r²SCAN, of the electrons alone, at long wavelengths run on lutetium tantalum rhenium nitride (Lu₂TaReN₆) [#7] finished: birefringence = 0.216, refractive index = 3.694
r²SCAN, of the electrons alone, at long wavelengths run on rubidium fluoroborate [#216] finished: birefringence = 0.000, refractive index = 1.335 [experimental value: RbBF4 (Pnma): refractive index 1.333 (at 589 nm)]